Compound  Space group  System  Functional  Remark  ΔH<sub>f</sub> [eV/atom]  measured
LaCuMgSe3  P21/m  -  r²SCAN  -  -1.51  -
tetragonal Fe<sub>2</sub>Ni  I4/mmm, #139  -  r²SCAN  -  -0.02  -
Cs2Ce2USe6  C2/m  -  r2SCAN+rVV10  -  -1.88  -
Sc2Sb2Se3Te3  Imm2  -  HSE  doubtful: it includes the strain energy of another functional's geometry  -0.65  -
monoclinic Sr<sub>2</sub>Cu<sub>2</sub>Ga<sub>3</sub>  C2/m, #12  -  r²SCAN  -  -0.32  -
LiGaGeSe4  I-4  -  MACE-MPA-0 (machine-learned potential)  -  -0.64  -
o-silicon phosphide  -  -  GGA-PBEsol  -  -0.15  formation enthalpy = -61.9 kJ/mol (298 K)
monoclinic BaTcO<sub>4</sub>I  C2/m, #12  -  r2SCAN+rVV10  -  -1.97  -
Cs3Tl2Sn4  Immm  -  r²SCAN  -  -0.25  -
orthorhombic IrSiGe  Pmn2<sub>1</sub>, #31  -  r²SCAN  -  -0.33  -
orthorhombic Y<sub>3</sub>PSe<sub>2</sub>  Immm, #71  -  r²SCAN  -  -2.04  -
monoclinic SrCu<sub>2</sub>SnGeTe<sub>4</sub>  Cm, #8  -  r2SCAN+rVV10  -  -0.46  -
hexagonal Zr<sub>4</sub>CuC<sub>2</sub>S  P-6m2, #187  -  r²SCAN  -  -0.99  -
LiBaScSb2  I-4m2  -  LDA  -  -0.99  -
monoclinic La<sub>4</sub>CoSb  P2<sub>1</sub>/m, #11  -  r²SCAN  -  -0.50  -
orthorhombic MnFeGe  Pmmn, #59  -  LDA  doubtful: it includes the strain energy of another functional's geometry  0.00  -
trigonal AgMnTeO<sub>6</sub>  P-31c, #163  -  r²SCAN  -  -1.15  -
tetragonal Ti<sub>4</sub>Au<sub>6</sub>N<sub>3</sub>  P4/mmm, #123  -  r²SCAN  -  -0.88  -
orthorhombic Pd<sub>14</sub>AuSn  Amm2, #38  -  r²SCAN  -  -0.11  -
orthorhombic Co<sub>2</sub>RhNi<sub>3</sub>Sc<sub>6</sub>  Immm, #71  -  HSE  -  -0.50  -
YNbN2  P-6m2  -  MACE-MPA-0 (machine-learned potential)  -  -1.34  -
monoclinic Hg<sub>2</sub>Ge<sub>2</sub>SeO  P2<sub>1</sub>/m, #11  -  GGA-PBEsol  -  -0.32  -
orthorhombic SrHfSe<sub>3</sub> (strontium hafnium selenide)  Pnma, #62  -  HSE06+D3  -  -1.88  -
KSO3Cl  Pnma  -  r²SCAN  -  -1.61  -
orthorhombic PbSn<sub>2</sub>HgTe<sub>4</sub>  Imma, #74  ordered Imma structure with 46% unlike-atom pairs  PET-OMat-S (machine-learned potential)  -  -0.25  -
TbRhO3  Pnma  -  r²SCAN  -  -2.46  -
TaMoRu2Si2  Pmm2, no. 25  2/2 superlattice  HSE  doubtful: it includes the strain energy of another functional's geometry  -0.54  -
cubic EuF<sub>2</sub> (europium difluoride)  Fm-3m, #225  -  optB88-vdW  -  -3.99  formation enthalpy = -1188 kJ/mol
Ru2VSi  Fm-3m  -  r2SCAN+D3  -  -0.67  -
monoclinic Cd<sub>2</sub>HfSiO<sub>6</sub>  P2<sub>1</sub>/c, #14  -  r²SCAN  -  -2.48  -
tetragonal CaZnW<sub>2</sub>O<sub>8</sub>  I-4, #82  -  vdW-DF-cx  -  -2.52  -
Ag3PO4  P-43n  -  optB86b-vdW  -  -1.12  formation enthalpy = -988.31 kJ/mol